At the PBE+U level, tetragonal DyEuNi<sub>2</sub>Pb (P4<sub>2</sub>/mnm) shows a conventional cell volume of 434.8 Å³ and a number of atoms in the cell of 20.
At the SevenNet-0 (machine-learned potential) level, orthorhombic NbVMoAl (Ama2) shows a volume of the conventional unit cell of 251.2 Å³ and a number of formula units Z of 4.
At the MACE-MPA-0+D3(BJ) (machine-learned potential) level, orthorhombic Li<sub>2</sub>SO<sub>4</sub> (Fddd) shows a conventional cell volume (56 atoms) of 562.4 Å³.
At the r2SCAN level, Ba₈Ag₂AuN (No. 10) shows a volume of the unit cell (12 atoms) of 540.8 Å³.
According to LDA, RuPt (P4/mmm) has a cell volume V of 27.89 Å³ and a number of atoms in the cell of 2.
According to r2SCAN, double perovskite Ba<sub>2</sub>MnMoO<sub>6</sub> (Fm-3m) has a volume of the conventional unit cell of 548.0 Å³ and a number of formula units Z of 4.
According to PBEsol, WC-type MoP has a unit-cell volume of 28.26 Å³, a number of atoms in the cell of 2 and a volume per atom of 14.13 Å³.
According to LDA, LuKF₄ (No. 123) has a unit-cell volume of 82.55 Å³ and a number of atoms in the cell of 6.
According to r2SCAN, Mn3PbBi2 (P63/mmc) has a unit cell volume (Z = 2) of 285.8 Å³.
According to r²SCAN+rVV10, trigonal KBiGeTe<sub>3</sub> (P3m1) has a unit cell volume of 197.9 Å³ and a number of atoms in the cell of 6.
According to r2SCAN, orthorhombic BaAuGa<sub>2</sub>Si (Imm2) has a cell volume V of 218.1 Å³ and a number of formula units Z of 2.
At the r2SCAN level, orthorhombic VCrGe (Pnma) shows a unit cell volume of 170.3 Å³ and a number of formula units Z of 4.
According to PET-OMat-S (machine-learned potential), tetragonal Pd<sub>6</sub>Si (P4/mmm) has a volume of the conventional unit cell of 108.0 Å³ and a number of formula units Z of 1.
According to r²SCAN+rVV10, triclinic C<sub>24</sub>H<sub>30</sub>N<sub>8</sub>O<sub>6</sub>S<sub>2</sub> (P-1) has a volume of the unit cell of 668.5 Å³ and a number of atoms in the cell of 70.
According to LDA, monoclinic Ti<sub>2</sub>HgBr<sub>4</sub> (C2/m) has a cell volume V (Z = 2) of 360.4 Å³ and a volume per atom of 25.74 Å³.
At the r2SCAN level, Hf5ZrN4 (Pmmm) shows a unit cell volume of 140.6 Å³, a number of formula units Z of 1 and a volume per atom of 14.06 Å³.
At the r²SCAN+rVV10 level, orthorhombic Tl<sub>2</sub>AgBaBr<sub>5</sub> (Cmc2<sub>1</sub>) shows a volume of the unit cell (36 atoms) of 1147 Å³ and a volume per atom of 31.87 Å³.
At the r2SCAN level, half-Heusler TaPtGa shows a cell volume V of 218.2 Å³, a number of formula units Z of 4 and a volume per atom of 18.18 Å³.
At the HSE06 level, orthorhombic FeSn<sub>2</sub>TaO<sub>8</sub> (Immm) (remark: not the ground state) shows a unit cell volume (Z = 4) of 556.3 Å³ and a volume per atom of 11.59 Å³.
According to r2SCAN, monoclinic NaMnTe<sub>2</sub> (Pc) has a unit-cell volume of 246.9 Å³ and a number of atoms in the cell of 8.
According to PET-OMAD-S (machine-learned potential), cubic Sn<sub>3</sub>PbSe<sub>4</sub> (Pm-3m) has a unit cell volume (Z = 1) of 214.8 Å³.
At the r2SCAN level, orthorhombic NdCrSe<sub>3</sub> (Pnma) shows a cell volume V of 440.8 Å³ and a number of formula units Z of 4.
At the r²SCAN+U level, cubic Ba<sub>3</sub>Fe<sub>4</sub>O<sub>9</sub> (Im-3) shows a cell volume of 2301 Å³ and a number of formula units Z of 8.
According to PET-OMat-S (machine-learned potential), orthorhombic Au<sub>2</sub>PbP<sub>2</sub> (Cmcm) has a unit cell volume of 433.5 Å³, a number of atoms in the cell of 20 and a volume per atom of 21.68 Å³.
According to r2SCAN, TeO3 (Im-3) has a unit cell volume of 387.5 Å³ and a number of atoms in the cell of 32.
According to MS-PBEl, Nb4Ag3 (P6/mmm) has a volume of the conventional unit cell (7 atoms) of 122.9 Å³.
According to PBE, cubic LiInIr<sub>4</sub>O<sub>8</sub> (F-43m) has a conventional cell volume of 701.4 Å³ and a number of atoms in the cell of 56.
According to r2SCAN, cubic CuSn<sub>2</sub> (Fm-3m) has a cell volume V (12 atoms) of 265.5 Å³ and a volume per atom of 22.13 Å³.
At the PBEsol level, tetragonal Co<sub>2</sub>B (I4/mmm) shows a unit cell volume of 54.76 Å³ and a number of formula units Z of 2.
According to LDA, orthorhombic Ga<sub>2</sub>Al<sub>2</sub>N<sub>3</sub>As (Cmm2) has a unit-cell volume (Z = 2) of 212.0 Å³ and a volume per atom of 13.25 Å³.
According to HSE12s, CaLuSeS (R3m) has a conventional cell volume (hexagonal axes) of 268.6 Å³ and a number of formula units Z of 3.
According to r²SCAN+D3(BJ), C14H18Cu2Cl4N2 (C2/m) has a conventional cell volume of 854.5 Å³, a number of formula units Z of 2 and a volume per atom of 10.68 Å³.